First-principles data

* Ba2CeAg2Se5 (C2/m): r²SCAN+rVV10 unit cell volume (Z = 2) 561.6 Å³, volume per atom 28.08 Å³
* In2Al3P5 (I-4m2): PET-MAD-S 1.6 (machine-learned potential) unit-cell volume 449.8 Å³, number of formula units Z 2
* In5AlAs6 (Pmm2): DFT (r2SCAN) unit cell volume (12 atoms) 329.3 Å³
* Sc2N (P-3m1): DFT (r2SCAN) cell volume 48.60 Å³, number of formula units Z 1
* Mo2AsP (P-6m2): PBEsol+SOC unit cell volume 59.77 Å³, number of formula units Z 1, volume per atom 14.94 Å³
* Mn3Ir (Pm-3n): MACE-MPA-0 (machine-learned potential) (remark: not the ground state) volume of the conventional unit cell (8 atoms) 99.21 Å³
* Pt2CuGa2 (P-3m1): hybrid DFT (HSE06) volume of the unit cell 79.59 Å³, number of formula units Z 1
* Ir4ZnAlB4 (C2/m): PET-MAD-S 1.6 (machine-learned potential) (remark: doubtful: it relaxed to a cell whose proportions differ from the given one's by over 8%) unit cell volume (Z = 2) 222.7 Å³, volume per atom 11.13 Å³
* Mg2ThBr6 (P3m1): r²SCAN+rVV10 volume of the conventional unit cell 251.4 Å³, number of atoms in the cell 9
* Li2SnO3 (C2/c): DFT (r2SCAN) unit cell volume 232.8 Å³, number of atoms in the cell 24, volume per atom 9.700 Å³
* SiO2 (Cmce): non-SCC DFTB (tight binding) unit cell volume (48 atoms) 790.3 Å³
* CsGdF4 (Pmma): DFT (r2SCAN) cell volume 236.3 Å³, number of atoms in the cell 12